First-principles data

WTiV₂O₈ (No. 6)
functional: PBEsol
unit cell volume (Z = 1): 123.8 Å³
volume per atom: 10.32 Å³

YCuZn (No. 12)
functional: r2SCAN+rVV10
unit cell volume: 219.5 Å³
number of formula units Z: 4
volume per atom: 18.29 Å³

Ti₃Po₂O₁₀ (No. 2)
functional: HSE06
unit cell volume: 177.8 Å³
number of atoms in the cell: 15

Cu₃NiTe₄ (No. 215)
functional: MACE-MPA-0 (machine-learned potential)
unit cell volume: 204.2 Å³
number of formula units Z: 1

PbThF₆ (No. 159)
functional: r2SCAN+rVV10
unit cell volume: 256.3 Å³
number of formula units Z: 2
volume per atom: 16.02 Å³

W₂NbSb (No. 131)
functional: SOGGA11
unit cell volume: 139.7 Å³
number of atoms in the cell: 8

NbV₃O₁₀ (No. 6)
functional: HSE06+D3(BJ)
unit cell volume: 175.6 Å³
number of atoms in the cell: 14

AlPO₄ (aluminium phosphate) (No. 82)
functional: SCAN
unit cell volume (Z = 2): 182.4 Å³

ZrCoAl₅ (No. 123)
functional: PBEsol
unit cell volume (Z = 1): 110.7 Å³

MgHgPbSnTe₄ (No. 10)
functional: PBEsol
unit cell volume: 235.7 Å³
number of formula units Z: 1
volume per atom: 29.46 Å³

LaFe₂O₃N (No. 182)
functional: PBE
unit cell volume (14 atoms): 198.7 Å³

Zr₂Se (No. 194)
functional: CHGNet 0.3.0 (machine-learned potential)
unit cell volume: 128.3 Å³
number of formula units Z: 2
volume per atom: 21.39 Å³